Calculated properties

formula, symmetry, theory, bulk modulus divided by modulus of rigidity, longitudinal wave speed cL [km s⁻¹], S-wave velocity VS [km s⁻¹], Debye velocity [km s⁻¹], ΘD [K], minimum lattice thermal conductivity κ_min [W/mK]
Na2CS3, C2/c, r2SCAN meta-GGA, 2.66, 3.66, 1.83, 2.06, 220, 0.53